Computed values

Al₂Cu₂NiIrW₂ (P4̄m2, #115) was studied in GGA-PBEsol, where its volume of the unit cell equals 107.0 Å³ and its number of atoms in the cell equals 8.
Within r²SCAN, Zr₉O₂N₄ (P3̄c1, #165) is found to have a cell volume of 433.2 Å³, a number of atoms in the cell of 30 and a volume per atom of 14.44 Å³.
AlGaInAs₃ (Pmm2, #25) was studied in PET-OMAD-S (machine-learned potential), where its unit cell volume equals 293.9 Å³ and its number of formula units Z equals 2.
Rb₂CsSiF₇ (P4/mbm, #127) was studied in r²SCAN, where its volume of the unit cell equals 378.0 Å³, its number of formula units Z equals 2 and its volume per atom equals 17.18 Å³.
ZnCdS₂ (Cm, #8) was studied in HSE06, where its cell volume equals 360.9 Å³, its number of atoms in the cell equals 16 and its volume per atom equals 22.55 Å³.
chalcopyrite InAuTe₂ was studied in N12, where its cell volume (16 atoms) equals 527.7 Å³ and its volume per atom equals 32.98 Å³.
In₂Ca (P6₃/mmc, #194) was studied in GGA-PBEsol, where its volume of the unit cell (6 atoms) equals 157.2 Å³.
Within PET-OMat-S (machine-learned potential), Al₄AsSb₃ (Amm2, #38) is found to have a conventional cell volume (16 atoms) of 455.8 Å³.
AlIn₂P₃ (Cc, #9) was studied in r²SCAN, where its cell volume V equals 571.9 Å³ and its number of atoms in the cell equals 24.
Within r2SCAN+rVV10, Bi3InSe6 (R3m) is found to have a unit cell volume (hexagonal axes) of 843.6 Å³ and a number of atoms in the cell of 30.
Within GGA-PBEsol, Cu₄AgDy (F4̄3m, #216) is found to have a volume of the unit cell (Z = 4) of 347.4 Å³.
Mg4SSe3 (Amm2) was studied in r²SCAN, where its cell volume equals 403.8 Å³, its number of formula units Z equals 2 and its volume per atom equals 25.24 Å³.
Within GGA-PBEsol, AlBN2 (R3m) is found to have a conventional cell volume (hexagonal axes, Z = 3) of 98.36 Å³.
Within PET-OMAD-S (machine-learned potential), AgBaGe₃ (Fmm2, #42) is found to have a unit cell volume of 447.4 Å³ and a number of atoms in the cell of 20.
Within PET-MAD-S 1.6+D3(BJ) (machine-learned potential), AgLi₄F₅ (C2/m, #12) is found to have a volume of the unit cell of 189.8 Å³ and a number of formula units Z of 2.
Within SevenNet-0 (machine-learned potential), Ir₅Ni₃Nb₄ (Pm, #6) is found to have a unit cell volume (Z = 1) of 178.4 Å³.
SnZn₂Te₄ (I4̄, #82) was studied in SevenNet-l3i5+D3(BJ) (machine-learned potential), where its volume of the conventional unit cell equals 432.2 Å³, its number of atoms in the cell equals 14 and its volume per atom equals 30.87 Å³.
GaPtRhHf (I4̄m2, #119) was studied in r²SCAN, where its unit cell volume (Z = 2) equals 125.6 Å³ and its volume per atom equals 15.70 Å³.
PuRb₆I₈ (R3̄, #148) was studied in r2SCAN+U, where its conventional cell volume (hexagonal axes) equals 2190 Å³ and its number of formula units Z equals 3.
Within CHGNet 0.3.0 (machine-learned potential), vanadium(IV) oxide (VO₂) (I4₁/amd, #141) is found to have a volume of the unit cell of 137.3 Å³ and a number of formula units Z of 4.
beryllium dicarbide (BeC₂) (P4₂/mnm, #136) was studied in LDA, where its unit-cell volume equals 53.83 Å³ and its number of atoms in the cell equals 6.
Within r²SCAN, Ra2Pd2Cd (Immm) is found to have a cell volume (Z = 2) of 300.8 Å³.
Au₄Ag₃Pd₂ (C2/m, #12) was studied in r2SCAN+rVV10, where its unit cell volume equals 297.2 Å³ and its number of formula units Z equals 2.
Zr₂Hg₃Cs₂S₈ (P1̄, #2) was studied in MACE-MPA-0+D3(BJ) (machine-learned potential), where its conventional cell volume (Z = 1) equals 439.5 Å³ and its volume per atom equals 29.30 Å³.
Within MACE-MPA-0 (machine-learned potential), Pb2Si3Ge5 (I-4m2) is found to have a volume of the unit cell (20 atoms) of 504.9 Å³.
KRbTe (P4/nmm, #129) was studied in r2SCAN+rVV10, where its cell volume (Z = 2) equals 259.4 Å³.
Within GGA-PBEsol, FeCu₂Cl₄ (I4̄2m, #121) is found to have a volume of the conventional unit cell (14 atoms) of 291.5 Å³.
Within PET-OMat-S (machine-learned potential), NbV7C8 (P3m1) is found to have a volume of the unit cell of 165.8 Å³, a number of atoms in the cell of 16 and a volume per atom of 10.36 Å³.
PbSrSSe (P4/mmm, #123) was studied in GGA-PBEsol, where its volume of the conventional unit cell equals 110.4 Å³ and its number of formula units Z equals 1.
chromium titanium aluminium carbide (TiCr₂AlC₂) (P6₃/mmc, #194) was studied in r²SCAN, where its volume of the unit cell (Z = 2) equals 133.6 Å³.
NbWMo (P3m1) was studied in LDA, where its cell volume (3 atoms) equals 47.08 Å³ and its volume per atom equals 15.69 Å³.
strontium metaniobate (SrNb₂O₆) (P3̄1m, #162) was studied in vdW-DF-cx, where its unit cell volume (9 atoms) equals 129.3 Å³.